First-principles data

tetragonal SnBa4Sb (I41/amd)
functional: DFT-r2SCAN
net spin moment with SOC: 0.98 μB per formula unit

Si0.71875Ge0.28125/Si0.4375Ge0.5625 on Si0.75Ge0.25(001)
functional: HSE06 + spin-orbit coupling
conduction-band edge of the second layer above that of the first layer: 0.127 eV
valence-band edge of the first layer above that of the second layer: -0.289 eV
calculated band gap of the first layer: 1.016 eV
calculated band gap of the second layer: 0.854 eV

cubic GaCoIr2 (Fm-3m)
functional: DFT-r2SCAN
magnitude of the Ir spin magnetic moment with spin-orbit coupling: 0.33 Bohr magnetons
magnitude of the Co spin magnetic moment with spin-orbit coupling: 2.05 Bohr magnetons
net spin moment with SOC: 2.59 μB per formula unit

tetragonal ZnAs2O4 (P42/mbc), temperature: 600 K
functional: DFT-r2SCAN
a-axis lattice thermal conductivity: 1.2 W/(m·K)
b-axis lattice thermal conductivity: 1.2 W/(m·K)
lattice thermal conductivity along the c axis: 2.6 W/(m·K)

MnAl0.25Ir0.75 (P4/mmm), disordered solid solution
functional: DFT-r2SCAN
average sphere-integrated spin moment magnitude per Mn atom: 3.56 Bohr magnetons

K4Na2Si6O15 (C2/c)
functional: r2SCAN with HSE06 band edges
remark: only lower bounds
n-type doping limit (E_CBM − EF): 0.25 eV

monoclinic La3CS2 (C2/c)
functional: DFT-r2SCAN
mean imaginary part of the interband dielectric function from 800 to 2500 nm: 2.5

hexagonal InZnTi4O2 (P-6m2), -1.2% (10-10) biaxial strain
functional: DFT-r2SCAN
min. optical phonon freq. at Γ (imag. as negative): 75.77 1/cm

ZrTiTe4 (P2/m)
functional: SCAN+rVV10
electronic density of states near the Fermi level (within about 0.4 eV): 0.407 states/eV per atom

tetragonal ZnRuCo2C (P4/mmm)
functional: r2SCAN + spin-orbit coupling
μ_orb of C (spins ∥ c): -0.002 Bohr magnetons
orbital moment of Co for a-axis magnetisation: 0.057 Bohr magnetons
orbital moment of C for a-axis magnetisation: 0.000 Bohr magnetons

orthorhombic HfScSi2 (Amm2), (110) surface plane
functional: DFT-r2SCAN
workfunction: 4.10 eV

triclinic C10H11FINO2 (P-1)
functional: r2SCAN+rVV10
stiffness coefficient c45: -2.5 GPa
stiffness coefficient c46: -0.4 GPa
stiffness coefficient c56: -1.8 GPa